Simulation summary

CoNi5Ga2 [Pbam] / r2SCAN / absolute value of the nuclear quadrupole coupling constant of gallium 1.16 MHz / highest Ga NQR frequency 0.588 MHz
phi-Mn₃Al₁₀, isolated Se impurity / r2SCAN (remark: it replaces Al; with a chemical potential of -0.1 eV for the replaced atom) / solution enthalpy referenced to the pure solute element 0.71 eV